| Crystal | Space group | Method | Result |
|---|---|---|---|
| MnCoPtNi | Pmmm | SevenNet-0 (machine-learned potential) | unit cell volume (4 atoms) 49.94 Å³ |
| Pb2O3 | P21/c | r²SCAN | volume of the conventional unit cell 313.2 Å³; number of atoms in the cell 20 |
| CoZnTe2 (cobalt zinc telluride) | P-3m1 | PET-OMat-S (machine-learned potential) | unit cell volume (4 atoms) 82.32 Å³ |
| Pb3Ge13 (lead germanide) | P3m1 | PET-OMat-S (machine-learned potential) | unit cell volume (Z = 1) 439.0 Å³ |
| potassium thiogallate | I4/mcm | r²SCAN | unit cell volume (Z = 4) 371.8 Å³ |
| Rb2MgI4 (rubidium magnesium iodide) | I4/mmm | LDA | volume of the conventional unit cell (14 atoms) 577.0 Å³ |
| BaBi2O6 | P63/mcm | HSE06 | cell volume V 311.8 Å³; number of formula units Z 2; volume per atom 17.32 Å³ |
| α-manganese(III) oxide | Ia-3 | GGA-PBEsol | unit cell volume (Z = 16) 825.9 Å³ |